formula & symmetry & system & theory & result \\
\hline
K2SnSe2 & P21/c & Bi on Se's site & the study of a defect (r2SCAN+rVV10, against HSE06's band edges) & ΔH$_{f}$ of the defect at E$_{F}$ = E$_{VBM}$ + E$_{g}$/2 in its most favorable growth limit 0.69 eV \\
barium tetragermanate-type BaSi$_{4}$O$_{9}$ & P321, No. 150 & point defect $\mathrm{Mg_{i}}$ & the study of a defect (r2SCAN, against HSE06's band edges) & ΔH$_{f}$ of the defect at E$_{F}$ = E$_{VBM}$ + E$_{g}$/2 in its most favorable growth limit 1.36 eV; energy to form the interstitial from its elemental reservoir at a mid-gap Fermi level -0.38 eV \\
A-La$_{2}$O$_{3}$ & - & point defect $\mathrm{Ni_{i}}$ & the study of a defect (r2SCAN, against HSE06's band edges) & ΔH$_{f}$ of the defect at E$_{F}$ = E$_{VBM}$ + E$_{g}$/2 in its most favorable growth limit 2.88 eV; energy to form the interstitial from its elemental reservoir at a mid-gap Fermi level 2.88 eV \\
CdZnBe$_{3}$S$_{5}$ & P2$_{1}$, No. 4 & point defect $\mathrm{P_{S}}$ & the study of a defect (r2SCAN+rVV10, against HSE06's band edges, with one trapped carrier's self-interaction removed) & ΔH$_{f}$ of the defect at E$_{F}$ = E$_{VBM}$ + E$_{g}$/2 in its most favorable growth limit 0.77 eV \\
Ta3O7Br & Cmcm & Zr on Ta's site & the study of a defect (r2SCAN+rVV10, against HSE06's band edges, with one trapped carrier's self-interaction removed) & ΔH$_{f}$ of the defect at E$_{F}$ = E$_{VBM}$ + E$_{g}$/2 in its most favorable growth limit 1.02 eV \\
HgCd2O3 & R-3m & N on O's site & the study of a defect (r2SCAN, against HSE06's band edges) & ΔH$_{f}$ of the defect at E$_{F}$ = E$_{VBM}$ + E$_{g}$/2 in its most favorable growth limit 4.14 eV; mid-gap defect formation energy minimised over sites and allowed chemical potentials 4.14 eV \\
PbSnI$_{6}$ & P-3m1, No. 164 & point defect $\mathrm{H_{i}}$ & the study of a defect (r2SCAN+rVV10, against HSE06's band edges, with one trapped carrier's self-interaction removed) & ΔH$_{f}$ of the defect at E$_{F}$ = E$_{VBM}$ + E$_{g}$/2 in its most favorable growth limit 1.49 eV \\
GaRhO3 & P63/mmc & Zn on Ga's site & the study of a defect (r2SCAN, against HSE06's band edges) & ΔH$_{f}$ of the defect at E$_{F}$ = E$_{VBM}$ + E$_{g}$/2 in its most favorable growth limit 0.29 eV \\
GaAl$_{7}$O$_{12}$ & R-3, No. 148 & point defect $\mathrm{Mg_{Ga}}$ & the study of a defect (r2SCAN, against HSE06's band edges, with one trapped carrier's self-interaction removed) & ΔH$_{f}$ of the defect at E$_{F}$ = E$_{VBM}$ + E$_{g}$/2 in its most favorable growth limit -0.24 eV \\
Al$_{4}$SiC$_{4}$ & P6$_{3}$mc, No. 186 & point defect $\mathrm{As_{i}}$ & the study of a defect (r2SCAN, against HSE06's band edges) & ΔH$_{f}$ of the defect at E$_{F}$ = E$_{VBM}$ + E$_{g}$/2 in its most favorable growth limit 6.81 eV; energy to form the interstitial from its elemental reservoir at a mid-gap Fermi level 5.94 eV \\
Be$_{4}$Te$_{3}$Se & P-4m2, No. 115 & point defect $\mathrm{As_{Se}}$ & the study of a defect (r2SCAN, against HSE06's band edges) & ΔH$_{f}$ of the defect at E$_{F}$ = E$_{VBM}$ + E$_{g}$/2 in its most favorable growth limit -0.10 eV \\
InGa2As3 & Cc & Co on Ga's site & the study of a defect (r2SCAN+rVV10, against HSE06's band edges) & ΔH$_{f}$ of the defect at E$_{F}$ = E$_{VBM}$ + E$_{g}$/2 in its most favorable growth limit 1.05 eV; mid-gap defect formation energy minimised over sites and allowed chemical potentials 1.02 eV \\
Mg$_{2}$SeS & P-4m2, No. 115 & point defect $\mathrm{Na_{i}}$ & the study of a defect (r2SCAN, against HSE06's band edges) & ΔH$_{f}$ of the defect at E$_{F}$ = E$_{VBM}$ + E$_{g}$/2 in its most favorable growth limit 0.03 eV; energy to form the interstitial from its elemental reservoir at a mid-gap Fermi level -0.48 eV \\
ScSb3Te6 & R-3m & Rh on Sb's site & the study of a defect (r2SCAN+rVV10, against HSE06's band edges) & ΔH$_{f}$ of the defect at E$_{F}$ = E$_{VBM}$ + E$_{g}$/2 in its most favorable growth limit 1.01 eV \\
orthorhombic SmInO$_{3}$ & - & point defect $\mathrm{H_{i}}$ & the study of a defect (r2SCAN, against HSE06's band edges) & ΔH$_{f}$ of the defect at E$_{F}$ = E$_{VBM}$ + E$_{g}$/2 in its most favorable growth limit 0.50 eV \\
clinoenstatite (MgSiO$_{3}$) & P2$_{1}$/c, No. 14 & point defect $\mathrm{Ag_{i}}$ & the study of a defect (r2SCAN, against HSE06's band edges) & ΔH$_{f}$ of the defect at E$_{F}$ = E$_{VBM}$ + E$_{g}$/2 in its most favorable growth limit 4.08 eV; energy to form the interstitial from its elemental reservoir at a mid-gap Fermi level 4.08 eV \\
SO$_{2}$F$_{2}$ & P4$_{1}$2$_{1}$2, No. 92 & point defect $\mathrm{As_{S}}$ & the study of a defect (r2SCAN+rVV10, against HSE06's band edges) & ΔH$_{f}$ of the defect at E$_{F}$ = E$_{VBM}$ + E$_{g}$/2 in its most favorable growth limit 2.48 eV \\
alpha-As$_{4}$S$_{4}$ & - & point defect $\mathrm{P_{i}}$ & the study of a defect (r2SCAN+rVV10, against HSE06's band edges) & ΔH$_{f}$ of the defect at E$_{F}$ = E$_{VBM}$ + E$_{g}$/2 in its most favorable growth limit 1.19 eV; energy to form the interstitial from its elemental reservoir at a mid-gap Fermi level 1.04 eV \\
Hg2BeTe3 & Cmc21 & Bi on Te's site & the study of a defect (r2SCAN+rVV10, against HSE06's band edges) & ΔH$_{f}$ of the defect at E$_{F}$ = E$_{VBM}$ + E$_{g}$/2 in its most favorable growth limit 1.18 eV; mid-gap defect formation energy minimised over sites and allowed chemical potentials 1.18 eV \\
Cd$_{4}$Te$_{3}$Se & Pmm2, No. 25 & point defect $\mathrm{N_{Se}}$ & the study of a defect (r2SCAN+rVV10, against HSE06's band edges) & ΔH$_{f}$ of the defect at E$_{F}$ = E$_{VBM}$ + E$_{g}$/2 in its most favorable growth limit 2.75 eV \\
2H-SiC & P6$_{3}$mc, No. 186 & point defect $\mathrm{Au_{i}}$ & the study of a defect (r2SCAN, against HSE06's band edges) & ΔH$_{f}$ of the defect at E$_{F}$ = E$_{VBM}$ + E$_{g}$/2 in its most favorable growth limit 10.36 eV; energy to form the interstitial from its elemental reservoir at a mid-gap Fermi level 10.36 eV \\
GaGe2Sb & I-42d & interstitial Na & the study of a defect (r2SCAN+rVV10, against HSE06's band edges) & ΔH$_{f}$ of the defect at E$_{F}$ = E$_{VBM}$ + E$_{g}$/2 in its most favorable growth limit 1.26 eV; energy to form the interstitial from its elemental reservoir at a mid-gap Fermi level 0.48 eV \\
Zn$_{2}$BeS$_{3}$ & Cc, No. 9 & point defect $\mathrm{P_{S}}$ & the study of a defect (r2SCAN+rVV10, against HSE06's band edges, with one trapped carrier's self-interaction removed) & ΔH$_{f}$ of the defect at E$_{F}$ = E$_{VBM}$ + E$_{g}$/2 in its most favorable growth limit 0.39 eV \\
Cu$_{2}$CdGeTe$_{3}$Se & Cm, No. 8 & point defect $\mathrm{Nb_{Cu}}$ & the study of a defect (r2SCAN+rVV10, against HSE06's band edges) & ΔH$_{f}$ of the defect at E$_{F}$ = E$_{VBM}$ + E$_{g}$/2 in its most favorable growth limit 3.04 eV \\